orthorhombic Hf2PbCaO6 (space group Amm2) by MACE-MPA-0 (machine-learned potential) => volume of the conventional unit cell (20 atoms) 278.8 Å³
tetragonal B4CN2 (space group P42/mmc) by DFT (PBEsol) => volume of the conventional unit cell 93.38 Å³, number of atoms in the cell 14
SrEuRu4P4 (space group P4/mmm) by DFT (r2SCAN) => volume of the conventional unit cell (10 atoms) 179.5 Å³
Cs2PdSe8 (space group I41/acd) by revPBE+D3 => volume of the conventional unit cell (88 atoms) 2836 Å³
orthorhombic InZn2Au (space group Pmmn) by r²SCAN+rVV10 => volume of the conventional unit cell (Z = 2) 141.8 Å³, volume per atom 17.73 Å³
tetragonal MnSrSb2 (space group P4/nmm) by DFT (r2SCAN) => volume of the conventional unit cell (8 atoms) 227.2 Å³
tetragonal CrTiN (space group P4/nmm) by HSE03 => volume of the conventional unit cell 60.65 Å³, number of atoms in the cell 6
monoclinic AlGaN2 (space group P2/m) by DFT (PBEsol) => volume of the conventional unit cell 106.2 Å³, number of formula units Z 3
orthorhombic ordered W0.5Mo0.5IrCo2 (space group Amm2) by DFT (PBEsol) => volume of the conventional unit cell (16 atoms) 197.6 Å³
tetragonal InSc2YN4 (space group I4/mmm) by PET-MAD-S 1.6 (machine-learned potential) => volume of the conventional unit cell (Z = 2) 201.3 Å³, volume per atom 12.58 Å³
monoclinic ordered Cs1.5K0.5AuP (space group Pm) by PET-OMat-S+D3(BJ) (machine-learned potential) => volume of the conventional unit cell (8 atoms) 261.2 Å³, volume per atom 32.64 Å³
Cd2Mg3S3Se2 (space group Imm2) by DFT (r2SCAN) => volume of the conventional unit cell (20 atoms) 500.5 Å³, volume per atom 25.02 Å³
Li2O (space group P63/mmc) by DFT (r2SCAN) => volume of the conventional unit cell 45.72 Å³, number of atoms in the cell 6, volume per atom 7.620 Å³
InGa2As2Sb (space group P3m1) by DFT (PBEsol) => volume of the conventional unit cell (Z = 1) 158.9 Å³, volume per atom 26.49 Å³
rhombohedral PtK4H6 (space group R-3m) by DFT (r2SCAN) => volume of the conventional unit cell (hexagonal axes, 33 atoms) 870.2 Å³
orthorhombic HfBa2OS3 (space group Immm) by PBEsol+U => volume of the conventional unit cell (14 atoms) 328.6 Å³